Simulation summary

| compound | symmetry | theory | result |
|---|---|---|---|
| HfTa2V6 | P-3m1 | GGA-PBE | unit cell volume 279.5 Å³; number of formula units Z 2 |
| In₅GaSe₅S | Cm | PBE+D3(BJ) | unit cell volume 668.6 Å³; number of atoms in the cell 24 |
| RuNi₃Ge₂Si₂ | Pm | GGA-PBE | unit cell volume (8 atoms) 107.5 Å³; volume per atom 13.43 Å³ |
| FeIn2S4 | I-42m | GGA-PBEsol | unit cell volume (14 atoms) 332.3 Å³; volume per atom 23.73 Å³ |
| VNi intermetallic | Pmma | SevenNet-l3i5 (machine-learned potential) | unit cell volume (Z = 2) 46.92 Å³; volume per atom 11.73 Å³ |
| Pb₄Sn₃Se₂Te₅ | R3m | r²SCAN | unit cell volume (hexagonal axes, 42 atoms) 1353 Å³ |
| La₇Ni₈AuO₁₆(O₂)₈ | P1 | r2SCAN+U | unit cell volume (Z = 1) 623.5 Å³ |
| LiYbPb intermetallic | P6̄m2 | r²SCAN | unit cell volume (Z = 3) 221.6 Å³ |
| CdZnO₂ (cadmium zinc oxide) | Cmc2₁ | r²SCAN | unit cell volume 206.2 Å³; number of formula units Z 4; volume per atom 12.89 Å³ |
| BiTaO₄ (bismuth tantalum oxide) | Cmc2₁ | r²SCAN | unit cell volume (24 atoms) 334.0 Å³ |
| CsMg₄As₃ (cesium magnesium arsenide) | P4/mmm | r²SCAN | unit cell volume 216.2 Å³; number of atoms in the cell 8 |
| Pb₂Hf₂N₃F₃ | Pmmm | AM05 | unit cell volume (10 atoms) 144.5 Å³ |
| K₂HgTe₂ (potassium mercury telluride) | I4/mmm | r2SCAN+rVV10 | unit cell volume 445.3 Å³; number of formula units Z 2 |
| Ti₇P₄ (titanium phosphide) | C2/m | r²SCAN | unit cell volume 652.5 Å³; number of formula units Z 4; volume per atom 14.83 Å³ |
| Cu2ZnSnSe4 | I-42m | B3PW91 | unit cell volume (16 atoms) 376.9 Å³ |
| Mg2Zn4Se4STe | P1 | GGA-PBEsol | unit cell volume 287.0 Å³; number of formula units Z 1; volume per atom 23.92 Å³ |
| Co₃RuNi₄Si₄ (cobalt ruthenium nickel silicide) | Pm | r²SCAN | unit cell volume 132.6 Å³; number of formula units Z 1 |
| SnZr₃Ge₄ (tin zirconium germanide) | P4̄3m | GGA-PBEsol | unit cell volume (8 atoms) 227.2 Å³ |
| Mg₃Nb₂O₈ (magnesium niobium oxide) | C2/m | r²SCAN | unit cell volume (Z = 2) 304.7 Å³ |
| bcc Mo | - | LDA | unit cell volume 30.23 Å³; number of atoms in the cell 2 |
| UIrAl intermetallic | P6̄2m | r2SCAN+rVV10 | unit cell volume 168.7 Å³; number of formula units Z 3 |
| Zn8Ga15WO32 | R-3m | r2SCANh | unit cell volume (hexagonal axes) 1739 Å³; number of formula units Z 3; volume per atom 10.35 Å³ |
| ScCu2AlO4 | C2/m | GGA-PBEsol | unit cell volume 180.6 Å³; number of atoms in the cell 16 |
| NbCo₂Ni intermetallic | P4/mmm | r2SCAN+rVV10 | unit cell volume 47.64 Å³; number of atoms in the cell 4 |